First-principles data

HSE06+D3 run on Bi3SbTe6 (C2/m) finished: magnetic moment per formula unit = 0.00 μB
r2SCAN run on Sc2 Si3 Zn1 (Fmmm) finished: net magnetic moment per f.u. = 0.00 Bohr magnetons
r2SCAN run on Cs2CdGeI6 (R3m) finished: total spin moment per formula unit = 0.00 μB
PBE run on La1 Li1 S4 Si1 (Ama2) finished: total magnetic moment = 0.00 μB/formula unit
r2SCAN run on Na2 Sc1 Se4 Y1 (R-3m) finished: net magnetic moment = 0.00 μB/formula unit
WC run on Au2 Ti1 Zn1 (P4/mmm) finished: net magnetic moment = 0.88 μB/formula unit
r2SCAN+rVV10 run on As2 Ba1 Cs1 P5 (P21/m) finished: net magnetic moment = 0.00 μB/formula unit
r2SCAN run on N5 V4 (I4/m) finished: magnetic moment = 0.00 μB per formula unit
r2SCAN run on F6 Li1 Mn1 Pd1 (P42nm) (remark: other calculations of this phase find no net moment) finished: magnetic moment = 4.00 μB/formula unit
PBE run on Al2 B1 La1 Ru2 (P4/mmm) finished: total spin moment = 0.00 μB/formula unit
r2SCAN run on Au11 Ba1 Ga1 (C2/m) finished: magnetic moment per formula unit = 0.00 μB
r2SCAN run on Ni21Cd5In9Sb7 (P-6) (remark: the magnetic order is undecided) finished: net moment per formula unit = 2.48 μB
r2SCAN run on B2 Na1 O6 Sb1 (R-3) finished: net moment = 0.00 μB/formula unit
r2SCAN+U run on Cl11 Nb3 Rb1 V1 (Pnma) finished: total spin moment = 0.00 μB/formula unit
r2SCAN run on As1 Ir1 La1 (I41md) finished: net moment = 0.00 μB/formula unit
LDA run on Cu5O8 (F-43m) finished: total magnetic moment = 0.00 μB per formula unit
r2SCAN run on La3Ni2Ga2 (Pbcm) finished: net magnetic moment per f.u. = 0.00 Bohr magnetons
r2SCAN run on GdNiSn (F-43m) finished: net moment per formula unit = 7.81 μB
SOGGA run on Al7 Co1 Ta2 Ti2 (Imm2) (remark: another spin order may be lower) finished: magnetic moment = 0.54 μB/formula unit
r2SCAN run on Ge1 Ni2 V1 (I4/mmm) (remark: another spin order may be lower) finished: total magnetic moment = 1.34 μB per formula unit
r2SCAN+rVV10 run on W3Mn (Cmmm) (remark: another spin order may be lower) finished: net moment = 2.25 μB/formula unit
r2SCAN run on Co3 Ge1 Si5 (P-3m1) finished: total spin moment per formula unit = 0.00 μB
r2SCAN+rVV10 run on Nd2 Se4 Sr1 (I-42d) (remark: 4f moments left out) finished: magnetic moment = 0.00 μB/formula unit
PBE run on Ba1 In4 P4 Sr1 (P-3m1) finished: total spin moment per formula unit = 0.00 μB
PBE run on Co1 Cu1 Ge2 Mn2 (P-6m2) (remark: another spin order may be lower) finished: magnetic moment = 6.04 μB/formula unit
PBE+U run on Cs2KVF6 (R-3m) finished: net moment = 2.0 μB/formula unit
r2SCAN+rVV10 run on Ba1 Cu1 F1 Te1 (P4/nmm) finished: total magnetic moment = 0.00 μB/formula unit
r2SCAN run on Ga1 La6 Zn1 (I4/mmm) finished: magnetic moment = 0.00 μB/formula unit
r2SCAN run on Mg1 O6 Pu1 Tl1 (P42nm) finished: net magnetic moment = 0.00 μB per formula unit
r2SCAN+U run on Ca24Co5GaO36 (P-3) (remark: the magnetic order is undecided) finished: net magnetic moment per f.u. = 6.00 Bohr magnetons
r2SCAN run on sodium niobium oxide (Pnma) finished: total magnetic moment per formula unit = 0.00 μB
HSE06+D3(BJ) run on Hf2 S4 Te2 V1 (C2/m) (remark: another spin order may be lower) finished: total spin moment = 1.90 μB/formula unit